CuS2 [Pa-3]; PET-OMat-S (machine-learned potential); unit cell volume 196.2 Å³; number of atoms in the cell 12; volume per atom 16.35 Å³
CaGe2 [P6/mmm, No. 191]; PET-OMat-S (machine-learned potential); volume of the conventional unit cell 70.83 Å³; number of formula units Z 1
TiPd12 [Im-3]; DFT-r2SCAN; cell volume 400.7 Å³; number of atoms in the cell 26; volume per atom 15.41 Å³
Ti2GeO6 [P321, No. 150]; DFT-r2SCAN; cell volume (27 atoms) 268.9 Å³
NbZr3HfN5 [Imm2, No. 44]; DFT-r2SCAN; volume of the conventional unit cell 233.7 Å³; number of formula units Z 2; volume per atom 11.69 Å³
TlSbSe2 [C2/m, No. 12]; DFT-r2SCAN; unit cell volume 465.3 Å³; number of atoms in the cell 16; volume per atom 29.08 Å³
PbMg2 [Fm-3m, No. 225]; PET-OMat-S (machine-learned potential); unit cell volume (12 atoms) 330.2 Å³
InTaS2 [P-6m2, No. 187]; TPSS; unit-cell volume (4 atoms) 84.04 Å³
TaZn7 [Fm-3m]; AM05; conventional cell volume (32 atoms) 453.7 Å³
Zr3P4 [I-43d]; PET-OMat-S (machine-learned potential); unit cell volume (28 atoms) 490.9 Å³; volume per atom 17.53 Å³
SiO2 [P6_222, No. 180]; PBE+D3; volume of the conventional unit cell (Z = 3) 124.8 Å³; volume per atom 13.87 Å³
ReTiS3Se [P3m1, No. 156]; r²SCAN+D3(BJ); unit cell volume (Z = 1) 113.1 Å³; volume per atom 18.84 Å³
Cd5S2Se2Te [R3m, No. 160]; r²SCAN+D3(BJ); cell volume (hexagonal axes) 843.7 Å³; number of formula units Z 3; volume per atom 28.12 Å³
Cr3NiLiS6 [R3, No. 146]; DFT-r2SCAN; unit cell volume (hexagonal axes) 531.3 Å³; number of atoms in the cell 33
FeMnV2Ta4 [P4/mmm, No. 123]; DFT-PBEsol; volume of the unit cell (Z = 2) 232.3 Å³
Bi4CdPd3Sr2 [P-4m2, No. 115]; DFT-r2SCAN; unit-cell volume (Z = 1) 266.3 Å³